Calculations on ZrTiTe6 (P-1) with r²SCAN+D3(BJ) yield a volume of the unit cell of 452.6 Å³ and a number of formula units Z of 2. With r2SCAN meta-GGA, we obtain for CsAg2HS2 (P3m1) a volume of the unit cell of 141.7 Å³ and a number of atoms in the cell of 6. With DFT (PBEsol), we obtain for TiNb2 (Cmcm) a volume of the unit cell of 205.1 Å³ and a number of formula units Z of 4. With r2SCAN meta-GGA, we obtain for PdSnS (P213) a volume of the unit cell (Z = 4) of 235.1 Å³. With AM05, we obtain for α-ThSi2-type LaSi2 (I41/amd) a volume of the unit cell of 251.2 Å³ and a number of atoms in the cell of 12. Calculations on SbRh3 (Pm-3m) with SCAN yield a volume of the unit cell of 59.88 Å³ and a number of atoms in the cell of 4. Calculations on PtSeTe (P-3m1) with PBE+D3(BJ) yield a volume of the unit cell of 130.6 Å³, a number of formula units Z of 2 and a volume per atom of 21.77 Å³. With r2SCAN meta-GGA, we obtain for Sc6NiTe2 (P-62m) a volume of the unit cell (9 atoms) of 194.8 Å³. Calculations on Cr4Sn3Sb(PO4)8 (Cm) with r²SCAN+U yield a volume of the unit cell of 1174 Å³ and a number of formula units Z of 2. Calculations on In5GaAs2P2Sb2 (C2) with DFT-LDA yield a volume of the unit cell (24 atoms) of 662.1 Å³. With r2SCAN meta-GGA, we obtain for BaAg2GeS4 (I222) a volume of the unit cell of 382.1 Å³ and a number of atoms in the cell of 16. Calculations on In2Mo4N3 (P-6m2) with r2SCAN meta-GGA yield a volume of the unit cell (Z = 1) of 118.6 Å³ and a volume per atom of 13.18 Å³.